Calculated properties

SrSc2Ni3 intermetallic [P4/mmm] / DFT-r2SCAN / real part of the dielectric constant at a wavelength of 633 nm: -2.9 / optical dielectric constant (imaginary part, 633 nm): 9.9
Hf3NiSi3 [C2/m] / DFT-r2SCAN / real part of the dielectric constant at a wavelength of 633 nm: 4.0 / optical dielectric constant (imaginary part, 633 nm): 20
Y2ZrIn intermetallic [P4/mmm] / DFT-r2SCAN / real part of the dielectric constant at a wavelength of 633 nm: -4.5 / optical dielectric constant (imaginary part, 633 nm): 18
strontium platinum silicide (Sr2PtSi3) [Fmmm] / DFT-r2SCAN / real part of the dielectric constant at a wavelength of 633 nm: 3.2 / optical dielectric constant (imaginary part, 633 nm): 9.8
scandium platinum germanide (ScPt5Ge) [P4/mmm] / DFT-r2SCAN / real part of the dielectric constant at a wavelength of 633 nm: 16 / optical dielectric constant (imaginary part, 633 nm): 40
lanthanum iridium silicide (LaIr2Si) [Cmcm] / DFT-r2SCAN / real part of the dielectric constant at a wavelength of 633 nm: 6.2 / optical dielectric constant (imaginary part, 633 nm): 20
Ag3Zn4Ga2 [P3m1] / DFT-r2SCAN / real part of the dielectric constant at a wavelength of 633 nm: -26 / optical dielectric constant (imaginary part, 633 nm): 23
tantalum vanadium boride (Ta2V3B6) [Cmmm] / DFT-r2SCAN / optical dielectric constant (imaginary part, 633 nm): 21
Ba2Ag5Ga3 intermetallic [P-4m2] / DFT-r2SCAN / real part of the dielectric constant at a wavelength of 633 nm: -14 / optical dielectric constant (imaginary part, 633 nm): 17
scandium tantalum carbide (ScTaC2) [R-3m] / DFT-r2SCAN / real part of the dielectric constant at a wavelength of 633 nm: 3.3 / optical dielectric constant (imaginary part, 633 nm): 15
Ca3Mg [P4/mmm] / DFT-r2SCAN / real part of the dielectric constant at a wavelength of 633 nm: -8.3 / optical dielectric constant (imaginary part, 633 nm): 5.0
lanthanum aluminum silicide (La3Al4Si2) [C2/m] / DFT-r2SCAN / real part of the dielectric constant at a wavelength of 633 nm: -1.6 / optical dielectric constant (imaginary part, 633 nm): 16
Nb5W2Mo5 intermetallic [C2/m] / DFT-r2SCAN / real part of the dielectric constant at a wavelength of 633 nm: -3.0 / optical dielectric constant (imaginary part, 633 nm): 26
LaAg2In intermetallic [P6_3/mmc] / DFT-r2SCAN / real part of the dielectric constant at a wavelength of 633 nm: -3.9 / optical dielectric constant (imaginary part, 633 nm): 14
VWMo2 intermetallic [Fm-3m] / DFT-r2SCAN / real part of the dielectric constant at a wavelength of 633 nm: -1.1 / optical dielectric constant (imaginary part, 633 nm): 26
dysprosium iron antimonide (Dy6FeSb2) [P-62m] / r2SCAN+rVV10 / real part of the dielectric constant at a wavelength of 633 nm: 0.91 / optical dielectric constant (imaginary part, 633 nm): 13